At the r2SCAN+rVV10 level, Mn(NH2)2 (P42/nmc, no. 137) shows a rigidity modulus of 14 GPa and an E of 37 GPa.